r2SCAN+rVV10 shifted to the HSE06 gap gives Tl3NbSe4 (I-43m) a n(0) of 2.83, an optical dielectric constant of 8.01, a refractive index at a wavelength of 589 nm of 3.19, a direct-transition absorption onset at α = 1 × 10⁴ cm⁻¹ of 2.62 eV, a theoretical E_onset − E_g of 0.01 eV and a direct-transition absorption onset at α = 10 × 10⁴ cm⁻¹ of 2.94 eV.
r2SCAN shifted to the HSE06 gap predicts that Ba₂Mg₁₂Ge₇ (P-3) has a n(0) of 4.46, an optical dielectric constant of 19.9, a refractive index at a wavelength of 589 nm of 5.18, a long-wavelength birefringence of 0.166, an optical birefringence at 589 nm of 0.002 and a direct-transition absorption onset at α = 1 × 10⁴ cm⁻¹ of 0.69 eV.
r2SCAN+rVV10 shifted to the HSE06 gap gives Cs₂Mg₂InCl₇ (I4/mmm) a n(0) of 1.78, an optical dielectric constant of 3.17, a refractive index at a wavelength of 589 nm of 1.82, a long-wavelength birefringence of 0.000, an optical birefringence at 589 nm of 0.001 and a V-number of 32.
r2SCAN+U shifted to the HSE06 gap predicts that LaBi₃Mn₄O₁₂ (Pm) has a n(0) of 2.57, an optical dielectric constant of 6.61, a refractive index at a wavelength of 589 nm of 2.87, a long-wavelength birefringence of 0.111, an optical birefringence at 589 nm of 0.222 and a direct-transition absorption onset at α = 1 × 10⁴ cm⁻¹ of 2.18 eV.
r2SCAN+rVV10 shifted to the HSE06 gap gives EuMg₂Sb₂ (P-3m1) a n(0) of 2.92, an optical dielectric constant of 8.54, a refractive index at a wavelength of 589 nm of 2.77, a long-wavelength birefringence of 0.181, an optical birefringence at 589 nm of 0.489 and a direct-transition absorption onset at α = 1 × 10⁴ cm⁻¹ of 1.75 eV.
r2SCAN+rVV10 shifted to the HSE06 gap predicts that Sr₂AcPaSb₄ (P2/m) has a n(0) of 3.85, an optical dielectric constant of 14.8, a refractive index at a wavelength of 589 nm of 3.13, a long-wavelength birefringence of 0.358, an optical birefringence at 589 nm of 0.283 and a direct-transition absorption onset at α = 1 × 10⁴ cm⁻¹ of 0.65 eV.
r2SCAN+U shifted to the HSE06 gap predicts that AgNiCrF6 (P-31c) has a n(0) of 1.57, an optical dielectric constant of 2.46, a refractive index at a wavelength of 589 nm of 1.58, a long-wavelength birefringence of 0.018, an optical birefringence at 589 nm of 0.018 and a V-number of 46.
r2SCAN+rVV10 shifted to the HSE06 gap predicts that Sn2TeAt2 (R-3m) has a n(0) of 3.84, an optical dielectric constant of 14.7, a refractive index at a wavelength of 589 nm of 5.48, a long-wavelength birefringence of 0.173, an optical birefringence at 589 nm of 1.184 and a direct-transition absorption onset at α = 1 × 10⁴ cm⁻¹ of 1.31 eV.
r2SCAN shifted to the HSE06 gap predicts that Ac2ZrP2N6 (R-3m) has a n(0) of 2.51, an optical dielectric constant of 6.32, a refractive index at a wavelength of 589 nm of 2.63, a long-wavelength birefringence of 0.089, an optical birefringence at 589 nm of 0.089 and a V-number of 18.
r2SCAN shifted to the HSE06 gap predicts that anti-bixbyite Mg₃P₂ has a n(0) of 2.55, an optical dielectric constant of 6.52, a refractive index at a wavelength of 589 nm of 2.76, a direct-transition absorption onset at α = 1 × 10⁴ cm⁻¹ of 3.16 eV, a theoretical E_onset − E_g of 0.92 eV and a direct-transition absorption onset at α = 10 × 10⁴ cm⁻¹ of 3.63 eV.
r2SCAN+rVV10 shifted to the HSE06 gap predicts that La₂NTe (Cccm) has a n(0) of 3.23, an optical dielectric constant of 10.5, a refractive index at a wavelength of 589 nm of 3.11, a long-wavelength birefringence of 0.019, an optical birefringence at 589 nm of 0.069 and a direct-transition absorption onset at α = 1 × 10⁴ cm⁻¹ of 0.70 eV.
r2SCAN shifted to the HSE06 gap predicts that KLi3Pa4O12 (Im-3) has a n(0) of 1.98, an optical dielectric constant of 3.91, a refractive index at a wavelength of 589 nm of 2.02, a V-number of 37, a direct-transition absorption onset at α = 1 × 10⁴ cm⁻¹ of 5.39 eV and a theoretical E_onset − E_g of 0.28 eV.
r2SCAN shifted to the HSE06 gap predicts that AgPdF₄ (P2₁/c) has a n(0) of 2.47, an optical dielectric constant of 6.12, a refractive index at a wavelength of 589 nm of 2.52, a long-wavelength birefringence of 0.412, an optical birefringence at 589 nm of 0.292 and a direct-transition absorption onset at α = 1 × 10⁴ cm⁻¹ of 1.43 eV.
r2SCAN+U shifted to the HSE06 gap predicts that Fe₃OF₅ (Pmn2₁) has a n(0) of 1.75, an optical dielectric constant of 3.07, a refractive index at a wavelength of 589 nm of 1.83, a long-wavelength birefringence of 0.134, an optical birefringence at 589 nm of 0.220 and a direct-transition absorption onset at α = 1 × 10⁴ cm⁻¹ of 2.69 eV.
r2SCAN+U+rVV10 shifted to the HSE06 gap predicts that TlVHCl₆ (P1) has a n(0) of 1.95, an optical dielectric constant of 3.79, a refractive index at a wavelength of 589 nm of 2.05, a long-wavelength birefringence of 0.057, an optical birefringence at 589 nm of 0.078 and a direct-transition absorption onset at α = 1 × 10⁴ cm⁻¹ of 2.43 eV.
r2SCAN+rVV10 shifted to the HSE06 gap predicts that Cs₂Sr₂NpS₆ (C2/m) has a n(0) of 2.23, an optical dielectric constant of 4.98, a refractive index at a wavelength of 589 nm of 2.92, a long-wavelength birefringence of 0.093, an optical birefringence at 589 nm of 0.619 and a direct-transition absorption onset at α = 1 × 10⁴ cm⁻¹ of 1.94 eV.
r2SCAN+rVV10 shifted to the HSE06 gap predicts that TlAgZrCl6 (P-31c) has a n(0) of 1.90, an optical dielectric constant of 3.62, a refractive index at a wavelength of 589 nm of 1.96, a long-wavelength birefringence of 0.023, an optical birefringence at 589 nm of 0.029 and a V-number of 19.
r2SCAN shifted to the HSE06 gap gives V₂O₅ (Pbam) a n(0) of 2.31, an optical dielectric constant of 5.32, a refractive index at a wavelength of 589 nm of 2.47, a long-wavelength birefringence of 0.233, an optical birefringence at 589 nm of 0.343 and a direct-transition absorption onset at α = 1 × 10⁴ cm⁻¹ of 3.13 eV. When V2O5 (Pmmn) is measured, the refractive index is 2.42 and the electronic permittivity is 4.
r2SCAN shifted to the HSE06 gap predicts that olshanskyite (Ca₂[B₃O₃(OH)₆](OH)·3H₂O) has a n(0) of 1.56, an optical dielectric constant of 2.44, a refractive index at a wavelength of 589 nm of 1.57, a long-wavelength birefringence of 0.017, an optical birefringence at 589 nm of 0.018 and a V-number of 85.
r2SCAN+rVV10 shifted to the HSE06 gap predicts that Rb₅AsSe₄Cl₂ (Amm2) has a n(0) of 1.86, an optical dielectric constant of 3.45, a refractive index at a wavelength of 589 nm of 1.94, a long-wavelength birefringence of 0.007, an optical birefringence at 589 nm of 0.023 and a direct-transition absorption onset at α = 1 × 10⁴ cm⁻¹ of 2.90 eV.
r2SCAN shifted to the HSE06 gap predicts that Dion–Jacobson layered perovskite RbCa₂Nb₃O₁₀ has a n(0) of 2.02, an optical dielectric constant of 4.08, a refractive index at a wavelength of 589 nm of 2.07, a long-wavelength birefringence of 0.049, an optical birefringence at 589 nm of 0.045 and a V-number of 26.
r2SCAN shifted to the HSE06 gap gives Ba3CaTiWO9 (P63mc) a n(0) of 2.03, an optical dielectric constant of 4.11, a refractive index at a wavelength of 589 nm of 2.08, a long-wavelength birefringence of 0.031, an optical birefringence at 589 nm of 0.033 and a V-number of 30.
r2SCAN+rVV10 shifted to the HSE06 gap gives CsBaScBr₆ (P-31c) a n(0) of 1.72, an optical dielectric constant of 2.96, a refractive index at a wavelength of 589 nm of 1.76, a long-wavelength birefringence of 0.022, an optical birefringence at 589 nm of 0.023 and a V-number of 27.
r2SCAN shifted to the HSE06 gap predicts that CuInF6 (R-3) has a n(0) of 1.65, an optical dielectric constant of 2.73, a refractive index at a wavelength of 589 nm of 1.70, a long-wavelength birefringence of 0.021, an optical birefringence at 589 nm of 0.027 and a V-number of 19.
r2SCAN shifted to the HSE06 gap predicts that Li₄RuH₆ (R-3c) has a n(0) of 2.00, an optical dielectric constant of 4.01, a refractive index at a wavelength of 589 nm of 2.06, a long-wavelength birefringence of 0.023, an optical birefringence at 589 nm of 0.028 and a V-number of 23.
r2SCAN+rVV10 shifted to the HSE06 gap predicts that SrLa₂Se₄ (Cmcm) has a n(0) of 2.44, an optical dielectric constant of 5.97, a refractive index at a wavelength of 589 nm of 2.64, a long-wavelength birefringence of 0.036, an optical birefringence at 589 nm of 0.064 and a direct-transition absorption onset at α = 1 × 10⁴ cm⁻¹ of 2.56 eV.
r2SCAN+rVV10 shifted to the HSE06 gap gives Pb(SCN)₂ (C2/c) a n(0) of 2.32, an optical dielectric constant of 5.39, a refractive index at a wavelength of 589 nm of 2.46, a long-wavelength birefringence of 0.640, an optical birefringence at 589 nm of 0.752 and a V-number of 12.
r2SCAN+rVV10 shifted to the HSE06 gap gives C₁₂H₁₇NO₄ (P-1) a n(0) of 1.77, an optical dielectric constant of 3.13, a refractive index at a wavelength of 589 nm of 1.85, a long-wavelength birefringence of 0.427, an optical birefringence at 589 nm of 0.573 and a V-number of 10.
r2SCAN+rVV10 shifted to the HSE06 gap gives MgHgSe₂ (Cm) a n(0) of 2.54, an optical dielectric constant of 6.44, a refractive index at a wavelength of 589 nm of 2.82, a long-wavelength birefringence of 0.044, an optical birefringence at 589 nm of 0.075 and a direct-transition absorption onset at α = 1 × 10⁴ cm⁻¹ of 1.59 eV.
r2SCAN+U shifted to the HSE06 gap gives BaVOF₄ (Pca2₁) a n(0) of 1.75, an optical dielectric constant of 3.07, a refractive index at a wavelength of 589 nm of 1.80, a long-wavelength birefringence of 0.176, an optical birefringence at 589 nm of 0.237 and a V-number of 16.
r2SCAN shifted to the HSE06 gap + SOC gives Li₂PbSnSeS₃ (Cm) a n(0) of 2.64, an optical dielectric constant of 6.94, a refractive index at a wavelength of 589 nm of 3.04, a long-wavelength birefringence of 0.088, an optical birefringence at 589 nm of 0.244 and a direct-transition absorption onset at α = 1 × 10⁴ cm⁻¹ of 2.20 eV.
r2SCAN+U shifted to the HSE06 gap predicts that Cs₂MgVF₆ (Fm-3m) has a n(0) of 1.57, an optical dielectric constant of 2.45, a refractive index at a wavelength of 589 nm of 1.58, a V-number of 88, a direct-transition absorption onset at α = 1 × 10⁴ cm⁻¹ of 7.30 eV and a theoretical E_onset − E_g of 2.39 eV.